Calculated properties

crystal, symmetry, functional, spectral position of the reflectivity minimum [nm], reflectance at the dip minimum [%]
G-phase Hf6Ni16Si7, -, r2SCAN, 720, 46
MgAg6Ga4, P-6m2, r2SCAN, 560, 63
Co2NiPtN, P4/mmm, r2SCAN, 410, 39
N5 Nb1 Y4, "I4, #79", r2SCAN, 560, 11
Ba2Zn2SnAs4, C2/m, r²SCAN+rVV10, 540, 40
In3 Nb12 Zn1, "Pmmm, #47", r2SCAN, 490, 54
ordered Mg0.2Zn0.8, "Cmcm, #63", r2SCAN, 700, 81
Nb1 Ta2 Zn1, "P4/mmm, #123", r2SCAN, 460, 52
B1 Pt2 Sc1, "P6222, #180", r2SCAN, 410, 42
Ta2Pt9Cu, P4/mmm, r2SCAN, 630, 58
Ni2 Sc3 Sn4, "C2/m, #12", r2SCAN, 700, 47
Cu1 Pt1 Sr2, "R3m, #160", r²SCAN+rVV10, 490, 33
Ca3YRh8, R3m, r2SCAN, 420, 54
Ge2 Ir1 Pd1 Y1, "I-4m2, #119", r2SCAN, 390, 35
Hf1 Mo2 Nb1, "P4/mmm, #123", r2SCAN, 480, 48
Ca2 Y1 Zn2, "P4/mbm, #127", r2SCAN, 520, 60